First-principles data

formula  space group  functional  computed E_g^dir [eV]  computed E_g^SOC [eV]  computed SOC-corrected minimum direct gap [eV]
CuAgTlBr3  P21/m  HSE06  3.20  3.05  3.07